Task: estimate the PBEsol result for ordered Hf0.5Ti0.5NbGe (#107).
Answer: unit-cell volume (12 atoms) 206.7 Å³

Task: estimate the r2SCAN result for Ca9W2O9 (I4/mmm).
Answer: unit-cell volume (Z = 2) 562.4 Å³

Q: What does HSE06 give for corundum-type Nb2Mg4O9?
A: The cell volume (30 atoms) is 321.6 Å³.

Task: estimate the SevenNet-0 (machine-learned potential) result for CaK2H4 (#139).
Answer: cell volume (Z = 2) 276.9 Å³

Q: What does PBE give for YbLiH3 (#221)?
A: The volume of the unit cell (Z = 1) is 45.95 Å³.

Task: estimate the MACE-MPA-0 (machine-learned potential) result for NaLiSn4Cl10 (I422).
Answer: volume of the conventional unit cell (32 atoms) 905.7 Å³

Task: estimate the r2SCAN result for Cs2SeF2BrCl3 (#42).
Answer: unit cell volume 1083 Å³ and number of formula units Z 4

Q: What does PET-MAD-S 1.6 (machine-learned potential) give for Lu7YC3N (#8)?
A: The volume of the conventional unit cell is 495.9 Å³ and the number of atoms in the cell is 24.

Task: estimate the r2SCAN result for ZrSi2O6 (C2/c).
Answer: unit cell volume 462.2 Å³ and number of atoms in the cell 36

Task: estimate the r2SCAN result for InCsBr3 (#225).
Answer: volume of the conventional unit cell 1532 Å³, number of atoms in the cell 40 and volume per atom 38.30 Å³

Q: What does MACE-MPA-0 (machine-learned potential) give for ordered Hf0.5Zr0.5Co2 (#164)?
A: The unit cell volume (12 atoms) is 165.5 Å³.

Task: estimate the PET-OMat-S (machine-learned potential) result for Hg4CdSe2Te3 (R3m).
Answer: unit cell volume (hexagonal axes) 1028 Å³ and number of atoms in the cell 30

Task: estimate the r2SCAN result for ilmenite-type MnSnO3 (R-3).
Answer: unit cell volume (hexagonal axes, 30 atoms) 360.9 Å³

Q: What does HSE06 give for ordered BeSiAs0.5P1.5 (#5)?
A: The conventional cell volume (16 atoms) is 273.8 Å³.

Q: What does r2SCAN+rVV10 give for NbSiN3 (#156)?
A: The cell volume is 57.95 Å³ and the number of atoms in the cell is 5.

Task: estimate the r2SCAN result for AuPdZrYBa (#63).
Answer: unit cell volume (Z = 8) 1162 Å³ and volume per atom 29.05 Å³